{"formula": "rubidium silicide", "sg": "P3m1", "xc": "vdW-DF", "conventional cell volume [Å³]": 151.1, "number of atoms in the cell": 4}
{"formula": "Os3Ga2Ge3", "sg": "P-4n2", "xc": "r²SCAN", "volume of the unit cell [Å³]": 480.6, "number of formula units Z": 4}
{"formula": "Sc5As2Se4", "sg": "C2/m", "xc": "r2SCAN+rVV10", "volume of the unit cell [Å³]": 480.7, "number of atoms in the cell": 22}
{"formula": "CdI", "sg": "I4/mmm", "xc": "r2SCAN+rVV10", "conventional cell volume [Å³]": 271.4, "number of atoms in the cell": 8}
{"formula": "Be2BaSi2O7", "sg": "Pnma", "xc": "r²SCAN", "unit cell volume (48 atoms) [Å³]": 535.7, "volume per atom [Å³]": 11.16}
{"formula": "C8H6O4S2W", "sg": "P-1", "xc": "HSE06+D3", "unit cell volume (Z = 2) [Å³]": 574.0, "volume per atom [Å³]": 13.67}
{"formula": "Nb3TaN4", "sg": "C2", "xc": "GGA-PBEsol", "cell volume [Å³]": 169.9, "number of formula units Z": 2}
{"formula": "TiWN", "sg": "P4/nmm", "xc": "GGA-PBEsol", "volume of the unit cell (Z = 2) [Å³]": 70.35}
{"formula": "In2Si2S3O3", "sg": "P1", "xc": "PET-MAD-S 1.6 (machine-learned potential)", "conventional cell volume [Å³]": 171.2, "number of formula units Z": 1, "volume per atom [Å³]": 17.12}
{"formula": "Sb5BP6", "sg": "C2/m", "xc": "r²SCAN", "cell volume V [Å³]": 556.1, "number of atoms in the cell": 24}
{"formula": "CaSn(OH)6", "sg": "R3", "xc": "r2SCAN+rVV10", "unit-cell volume (hexagonal axes) [Å³]": 398.2, "number of atoms in the cell": 42, "volume per atom [Å³]": 9.480}
{"formula": "Ru3Fe2Ge", "sg": "R-3m", "xc": "r²SCAN", "conventional cell volume (hexagonal axes, 36 atoms) [Å³]": 478.4}
{"formula": "Ca2AuSn2", "sg": "C2/m", "xc": "r²SCAN", "volume of the unit cell [Å³]": 530.0, "number of formula units Z": 4}
{"formula": "ScInYN3", "sg": "P-3m1", "xc": "GGA-PBE", "conventional cell volume (12 atoms) [Å³]": 157.1}
{"formula": "Na2AuSb", "sg": "Cmcm", "xc": "GGA-PBE", "volume of the unit cell [Å³]": 422.9, "number of atoms in the cell": 16, "volume per atom [Å³]": 26.43}
{"formula": "CuPt4CoW2", "sg": "P4/mmm", "xc": "SevenNet-0 (machine-learned potential)", "volume of the conventional unit cell (Z = 1) [Å³]": 118.0}